{"compound": "MnSi2", "space_group": "I4/mmm", "method": "OFR2", "remark": "doubtful: it includes the strain energy of another functional's geometry", "enthalpy of formation [eV/atom]": -0.28}
{"compound": "orthorhombic BeMg2SSe2", "space_group": "Imm2", "method": "optPBE-vdW", "remark": "doubtful", "direction-averaged hole mass mh (harmonic mean) [m_e]": 0.559}
{"compound": "Lu5Ir3", "space_group": "P63/mcm", "method": "r2SCAN meta-GGA", "absorption cross section per particle volume (C_abs/V) for a small sphere immersed in water, 400 to 700 nm [μm²/μm³]": 13, "absorption cross section per particle volume (C_abs/V) for a small sphere immersed in water, 700 to 1350 nm [μm²/μm³]": 4.0}
{"compound": "monoclinic Sr2Ga2SiO7", "space_group": "P2_1", "method": "r2SCAN meta-GGA", "remark": "signs depend on the cell's orientation", "43 component of the linear electro-optic tensor r [pm/V]": 0.07, "12 component of the linear electro-optic tensor r [pm/V]": -0.06}
{"compound": "rhombohedral Sc4Pt2Au", "space_group": "R-3m", "method": "r2SCAN meta-GGA", "elastic tensor component C11 [GPa]": 149, "elastic tensor component C12 [GPa]": 115, "elastic tensor component C13 [GPa]": 82.4, "elastic tensor component C33 [GPa]": 161, "elastic tensor component C44 [GPa]": 39.8, "elastic tensor component C14 [GPa]": -8.4}
{"compound": "tetragonal YFePt6", "space_group": "P4/mmm", "method": "r2SCAN meta-GGA", "optical dielectric constant (real part, 633 nm)": 3.3, "absorptive part ε2 of the complex permittivity for 633 nm light": 32}
{"compound": "orthorhombic HfGaAl", "space_group": "Cmmm", "method": "r2SCAN meta-GGA", "5d-projected local density of states at the Fermi level per eV per hafnium atom": 0.49, "4s-projected local density of states at the Fermi level per eV per gallium atom": 0.037, "4p-projected local density of states at the Fermi level per eV per gallium atom": 0.10, "3p-projected local density of states at the Fermi level per eV per aluminum atom": 0.12}
{"compound": "alpha-Sr2VO4", "space_group": "I4/mmm", "method": "r2SCAN, for the best-conducting or the mean polarisation", "Epl of the lowest plasmon mode (best-conducting or average polarization) [eV]": 1.22}
{"compound": "orthorhombic zirconium digermanide (ZrGe2)", "space_group": "Cmcm", "method": "r2SCAN meta-GGA", "vibrational free energy at 50 K [meV atom⁻¹]": 31, "vibrational free energy at 100 K [meV atom⁻¹]": 28, "vibrational free energy at 200 K [meV atom⁻¹]": 11, "vibrational free energy at 298 K [meV atom⁻¹]": -17, "vibrational free energy at 600 K [meV atom⁻¹]": -147, "vibrational free energy at 1000 K [meV atom⁻¹]": -377}
{"compound": "monoclinic Ru4Cu2NiAl7", "space_group": "C2/m", "method": "HISS", "calculated band gap [eV]": 0.00}
{"compound": "monoclinic hafnia", "space_group": "P2_1/c", "system": "substitutional Ti impurity at the Hf site complexed with a substitutional C impurity at the O site", "method": "HSE06 hybrid DFT", "remark": "C_O–Ti_Hf(+6) may not be converged", "metastable (+6/+5) transition level above the valence band [eV]": 2.51, "metastable (+6/+5) transition level below the conduction band [eV]": 3.18}
{"compound": "kesterite Cu2BeSnSe4", "system": "(102) surface, top layer a half layer of Se, then Cu2BeSnSe, from the bulk band edges", "method": "r2SCAN meta-GGA", "VBM depth below vacuum [eV]": 5.42}